Computed values

| Compound | Symmetry | System | Method | Remark | Volume per atom [Å³/atom] |
|---|---|---|---|---|---|
| Ca2 Cu1 Sr1 | No. 63 | - | DFT (r2SCAN) | - | 35.5 |
| Sr2Mg0.5Ca0.5WO6 | I4/m | random alloy | DFT (r2SCAN) | The cell didn't keep the structure that is given, since the atoms of one kind of site moved 0.32 Å together, so its values are those of a distorted form | 13.1 |